With hybrid DFT (HSE06), we obtain for the Li-C pair (Li$_{i}$–C$_{O}$) in α-quartz SiO$_{2}$ a pair binding energy (Fermi level in the middle of the gap, positive = bound) of 0.49 eV and a pair binding energy (neutral defects, positive = bound) of 4.03 eV.
With hybrid DFT (HSE06), we obtain for Sr$_{3}$Ca$_{5}$Co$_{4}$Fe$_{4}$O$_{24}$ (P1) a computed single-spin-channel band gap of 1.93 eV.
Calculations on HfNi$_{15}$Ge$_{4}$ (P4/mmm) with DFT (r2SCAN) yield a ΔE$_{f}$ of -0.28 eV atom⁻¹.
Calculations on Mg2In (P-62m) with DFT (r2SCAN) yield an In 5s projected DOS at the Fermi level (states/eV per In atom) of 0.082 and an In 5p projected DOS at the Fermi level (states/eV per In atom) of 0.43.
Calculations on Mg8RuZn2 (C2/m) with DFT (r2SCAN) yield a bulk modulus B of 48 GPa.
With DFT (r2SCAN), we obtain for Hf3Ge2 (P4/mbm) a ΔE$_{f}$ of -0.76 eV atom⁻¹.
With r2SCAN+rVV10 with HSE06 band edges, we obtain for CuZn(110) deposited on GaN(10$\bar{1}$0) an electron injection barrier of 1.43 eV.
Calculations on KSrB5O9 (P21/c) with DFT (r2SCAN) yield a principal EFG component V$_{zz}$ at the K site of 2.36 ×10²¹ V/m², a K-site field-gradient asymmetry parameter of 0.87, a K NQCC (absolute value) of 3.45 MHz, a frequency of the uppermost K NQR line of 1.93 MHz, a principal EFG component V$_{zz}$ at the Sr site of -6.06 ×10²¹ V/m² and a Sr-site field-gradient asymmetry parameter of 0.71.
With DFT (r2SCAN), we obtain for the (100) surface of Ca4InGe4 (C2/c) (ending in Ca over Ge) a work function Φ of 3.38 eV.
Calculations on a BaCoO$_{2}$(01$\bar{1}$1) slab (P3$_{1}$21) (outermost layer a half-occupied layer of Co, subsurface O) with r2SCAN+U yield a mean specific surface energy of 0.96 J/m^2, an offset of occupied surface levels above the VB edge of 0.20 eV, an onset of empty surface states below the bulk CB edge of 0.63 eV and a directionally averaged mean tensile surface stress f of -0.3 N/m.
With DFT (r2SCAN), we obtain for Cu$_{2}$ZnSiSe$_{2}$S$_{2}$ (C2) (at T = 600 K) a lattice thermal conductivity of 2.6 W m-1 K-1, an isotopically pure lattice thermal conductivity of 2.6 W m-1 K-1, a phonon thermal conductivity for a grain size of 100 nm of 1.5 W m-1 K-1, a thermal diffusivity due to phonons of 1.2 mm²/s, an isochoric volumetric heat capacity of 2.08 MJ/(m³ K) and a heat-capacity-weighted phonon–phonon linewidth in per cent of frequency of 5.9.
Calculations on Ho$_{3}$OsO$_{7}$ (C222$_{1}$) with DFT (r2SCAN) yield a theoretical density of 9.39 g cm⁻³ and a formation energy with respect to competing phases of -17 meV/atom.
With r2SCAN+rVV10, we obtain for C$_{3}$H$_{11}$NO$_{7}$P$_{2}$Zn (P$\bar{1}$) an electron density-of-states effective mass of 0.69 m0, an effective density of states in the conduction band at 300 K of 1.4e+19 cm^-3, an E$_{CB2}$ − E$_{CB1}$ of 1.09 eV, a m$_{h}$* of 10 m0, a hole density-of-states effective mass of 9.4 m0 and an effective density of states at the valence band edge at 300 K of 7.2e+20 cm^-3.
With r2SCAN+U, we obtain for CeGaSn$_{2}$Cl$_{8}$ (P$\bar{1}$) a 5s-projected electron count per Sn site in the occupied bands of 1.9, an occupied Sn 5s band centre relative to the VBM of -4.92 eV, a 5p-projected electron count per Sn site in the occupied bands of 1.3, a 3p-projected electron count per Cl site in the occupied bands of 5.4 and an occupied Cl 3p band centre relative to the VBM of -2.89 eV.
Calculations on Li2MgTa2Nb2O8 (P2/m) with DFT (r2SCAN) yield a computed bandgap energy of 1.88 eV.
Calculations on a Fe interstitial defect (Fe$_{i}$) in zinc-blende GaSb with r2SCAN+rVV10 with HSE06 band edges (remark: further charges may be stable) yield a (+/0) donor level above the valence band of 0.64 eV and a (+/0) donor level below the conduction band of 0.24 eV.